At the r2SCAN+rVV10 level, Cs₂DyLuS₄ (P3̄m1) shows a splitting of the top two valence bands of 0.00 eV. According to DFT-PBEsol, TiMoRu₂ (Fm3̄m) has a formation enthalpy of -0.16 eV atom⁻¹. According to r2SCAN+rVV10, C₂H₃KS₃ (001) (P2₁/c) (S-terminated, with H beneath) has a half the trace of the surface stress tensor (tensile positive) of 0.1 N/m. According to PBEsol, with independent particles, W₃Re₂C₂N (P6̄m2) (gap: HSE06, wavelength: 365, period: 100, width: 30, height: 150) has a film refractive index at 365 nm of 4.14 and an imaginary refractive index k of the film at 365 nm of 2.72. According to hybrid DFT (HSE06), Hf₅Co (P4/mmm) has a lowest Γ-point phonon frequency excluding acoustic modes (imaginary reported as negative) of 52.72 1/cm. At the r2SCAN+rVV10 level, C₈H₄Cl₂N₂ (C2/c) shows an effective mass of electrons of 4.30 m₀. At the DFT (r2SCAN) level, Ba₅Pt₂GaO₁₁ (Pnma) shows a volume of 16.3 Å³/atom. According to DFT (r2SCAN), the ScSi/Si(111) interface, with segregated Pt has an areal energy density of the interface of 0.35 J/m². At the the study of a defect in HSE06 (with r2SCAN's lattice and size correction) level, H at an interstitial site in Cd₂GeAs₄ (Pnma) shows a H⁺ interstitial formation energy at the valence band edge with respect to gas-phase H₂ (HSE06 hybrid functional) of 1.14 eV. At the DFT (r2SCAN) level, ScTa₃Fe₈ (R3m) shows a Sc atomic magnetic moment μ(Sc) of -0.45 μ_B. At the r2SCAN+rVV10 level, Ba₂NiP₂ (C2/m) shows an interband part of Im ε(ω) at a photon energy of 0.5 eV of 19, an interband part of Im ε(ω) at a photon energy of 0.75 eV of 11, an interband part of Im ε(ω) at a photon energy of 1 eV of 7.3, an interband part of Im ε(ω) at a photon energy of 1.25 eV of 12, an interband part of Im ε(ω) at a photon energy of 1.5 eV of 13 and an interband part of Im ε(ω) at a photon energy of 2 eV of 8.3. According to r2SCAN+D3(BJ), TaZr₂Se₆ (P3̄m1) has a density of states N(E) averaged over approximately EF ± 0.2 eV of 0.321 states/eV per atom. According to TASK, PuIn (101) (P4/mmm) (10.5 Å film) has a density of states N(E) averaged over approximately EF ± 0.2 eV of 1.738 states/eV per atom, a spin polarisation of the electronic states near the Fermi level of 66.48 % and a maximum local spin moment of 5.861 μ_B. According to HSE06+SOC, electrons in SrP₂O₆ (P2₁/c) has an absolute Seebeck coefficient S(T = 900 K) at doping level N = 1e+18 cm⁻³ of -551 uV/K, an absolute Seebeck coefficient S(T = 900 K) at doping level N = 1e+19 cm⁻³ of -354 uV/K and an absolute Seebeck coefficient S(T = 900 K) at doping level N = 1e+20 cm⁻³ of -171 uV/K. According to r2SCAN+rVV10 with HSE06 band edges, Cmce LaOS(201) on Fm-3m RbI(110) has a VBM of LaOS relative to RbI of 1.47 eV and a CBM of LaOS relative to RbI of -0.62 eV. At the r2SCAN with HSE06 band edges level, interstitial H in normal spinel Mg2TiO4 (Fd-3m) shows a zero-phonon line for hole capture in charge state -1 of 3.81 eV, a lattice reorganization energy λ (h⁺ capture, initial q = -1) of 1.81 eV, an emission maximum assuming radiative hole capture by a center of charge -1 of 2.00 eV and a PL FWHM (300 K, hole capture, initial charge -1) of 0.82 eV.